Computed values

According to PBEsol, Si: silicon with 2 B and 1 N added, and 2 Si removed, in charge state −1, structure 03ce9f has a net change in energy since the start of -0.39 eV.

According to PBEsol, HfO2: monoclinic HfO2 with 1 Si added, and 1 Hf and 2 O removed, in charge state +2, structure 4020b7 has a net change in energy since the start of -0.45 eV.

According to PBEsol, SiC: 4H-SiC with 1 C and 2 N added, structure 274687 has a net change in energy since the start of -0.62 eV.

At the PBEsol level, TiN: the TiN(001) surface with 1 Hf, 1 N and 2 H added, structure fde39c shows a net change in energy since the start of -0.34 eV.

At the PBEsol level, SiO2: α-quartz with 2 O added, structure bdc5cf shows a net change in energy since the start of -2.28 eV.

According to PBEsol, GaN: GaN with 4 H added, structure 2618df has a net change in energy since the start of -0.26 eV.

At the PBEsol level, ZrO2: monoclinic ZrO2 with 2 Al and 1 Cl added, and 2 Zr removed, in charge state −1, structure c9b174 shows a net change in energy since the start of -0.99 eV.